Calculated properties

[r2SCAN] Fe2Co4SiAs [P4/mmm, no. 123]: compression modulus = 192 GPa
[HSE06] Pb2Mg2SeSTe2 [Pm, no. 6]: wavenumber of the lowest-lying optical phonon at the Brillouin zone centre (negative if imaginary) = 37.71 cm^-1
[r2SCAN+rVV10] SrPbCdCl6 [P42nm, no. 102]: cell volume per atom = 30 Å³ per atom
[r2SCAN] Er4Ir7Ge6 [Im-3m]: shear modulus G = 109 GPa, tensile modulus = 271 GPa, Poisson coefficient = 0.25, ρ = 14.2 g cm⁻³, bulk modulus of elasticity = 179 GPa, universal anisotropic index = 0.03
[EAM (force field)] NiAgCu2 [I4/mmm], (100) surface, 7.5 Å film: surface energy = 1.3 J/m^2
[PBEsol+SOC] Mg4Mn4Si3Ge [I4mm, no. 107] (remark: not the ground state): electronic DOS in a window of about ±0.4 eV centered on the Fermi energy = 0.567 states/eV per atom, largest local magnetic moment (spin contribution) = 2.049 μ_B, largest orbital moment magnitude on any atom = 0.023 μ_B
[r2SCAN] C49-titanium disilicide: free-carrier plasma energy without interband screening = 3.34 eV, minimum principal-axis bare plasma energy ħω_p,min = 2.29 eV, lowest plasmon energy = 19.33 eV, solar absorptance αs (opaque) = 47 %, visible light transmission (VLT) through a 10 nm film = 19 %, spectral width of the hyperbolic regime = 0.00 eV; vs experiment: TiSi2 (Fddd): plasma energy = 4.2 eV (optical)
[r2SCAN] Ca2Pt6B [Fm-3m, no. 225] (remark: with spin-orbit coupling): energy relative to competing phases = 43 meV per atom
[r2SCAN+rVV10] Sr2Bi [I4/mmm, no. 139]: shear modulus G = 21.3 GPa, tensile modulus = 51.0 GPa, Poisson coefficient = 0.20, ρ = 5.49 g cm⁻³, bulk modulus of elasticity = 27.6 GPa, universal anisotropic index = 0.19; vs experiment: density = 5.75 g/cm³ (La2Sb type, X-ray diffraction)
[r2SCAN] W2Ir4CuNi [P4/nmm, no. 129], -1.5% isotropic strain within the (001) plane: electronic DOS in a window of about ±0.4 eV centered on the Fermi energy = 0.635 states/eV per atom, strain energy Es = 7.635 meV per atom, mean biaxial stress (tension positive) = -6.022 GPa
[rev-vdW-DF2] HfBiTe, two-dimensional (2D) nanosheet, bilayer, 180° twist, Te on top of Bi: electronic DOS in a window of about ±0.2 eV centered on the Fermi energy = 0.468 states/eV per atom, interlayer binding energy Eb of the two sheets = 0.275 J/m^2
[r2SCAN] BaLaMnN4 [P21/m, no. 11]: effective electron mass in the b direction = 1.1 m_e, conduction-band effective mass along c = 1.4 m_e, conduction-band effective mass along the bc-plane normal = 7.4 m_e
[r2SCAN+rVV10] orthorhombic GdAlO3(100)/cubic CsF(110) interface: ideal work of separation = 0.94 J/m^2, shortest film–substrate distance = 2.16 Å, potential step due to the interface dipole = 2.52 eV
[r2SCAN+rVV10] KUI2Br8 [P-1, no. 2]: potassium 3p occupation number per atom = 6.0, occupied K 3p band center relative to the valence band maximum = -12.62 eV, uranium 6d occupation number per atom = 2.5, uranium 5f occupation number per atom = 2.8, occupied U 5f band center relative to the valence band maximum = -1.23 eV, iodine 5p occupation number per atom = 4.9
[r2SCAN+rVV10] HgBe2Se3 [C2221, no. 20]: ΔEf = -0.7 eV per atom
[r2SCAN] PtAu2 [P-3m1, no. 164]: ρ = 19.56 g cm⁻³, average distance from each atom to its closest neighbor = 2.856 Å, length of lattice vector a = 2.861 Å, c = 7.053 Å, average distance from the Au site to its 12 nearest neighbors = 2.872 Å